First-principles data

GaMn2N (P6_3/mmc); r²SCAN; maximum local magnetic moment: 3.04 μ_B; net magnetization: 0.00 T; absolute spin polarisation at the Fermi level: 0.00 %; lowest energy among non-FM spin configurations, referenced to FM: -184 meV per magnetic atom
Pd5Ni3Se (Amm2); r²SCAN (remark: the magnetic order is undecided); maximum local magnetic moment: 1.05 μ_B; net magnetization: 0.00 T; absolute spin polarisation at the Fermi level: 0.00 %; lowest energy among non-FM spin configurations, referenced to FM: -4 meV per magnetic atom
Ni2Sb2Se5 (Cm); r²SCAN+rVV10; maximum local magnetic moment: 1.27 μ_B; net magnetization: 0.00 T
Al2PtFe (P4/mmm); r²SCAN; maximum local magnetic moment: 2.16 μ_B; net magnetization: 0.00 T; absolute spin polarisation at the Fermi level: 0.00 %; lowest energy among non-FM spin configurations, referenced to FM: -149 meV per magnetic atom
VMg5O6 (P2/m); r²SCAN+U; maximum local magnetic moment: 2.20 μ_B; net magnetization: 0.00 T; lowest energy among non-FM spin configurations, referenced to FM: -143 meV per magnetic atom
Sr6YMnB6O18 (P-1); r²SCAN+U (remark: the magnetic order is undecided); maximum local magnetic moment: 3.40 μ_B; net magnetization: 0.12 T; lowest energy among non-FM spin configurations, referenced to FM: 0.0 meV per magnetic atom
In2Ti (I4_1/amd); r²SCAN (remark: the magnetic order is undecided); maximum local magnetic moment: 0.54 μ_B; net magnetization: 0.00 T; absolute spin polarisation at the Fermi level: 0.00 %; lowest energy among non-FM spin configurations, referenced to FM: -3 meV per magnetic atom
FeNb2 (Cmmm); r²SCAN; maximum local magnetic moment: 2.54 μ_B; net magnetization: 0.00 T; absolute spin polarisation at the Fermi level: 0.00 %; lowest energy among non-FM spin configurations, referenced to FM: -18 meV per magnetic atom